Crystal  Space group  Method  Result
YScAlN3  Cmmm  PET-OMat-S (machine-learned potential)  conventional cell volume (24 atoms) 287.4 Å³
Hf2N2O  Cc  r2SCAN  conventional cell volume (Z = 4) 248.5 Å³; volume per atom 12.43 Å³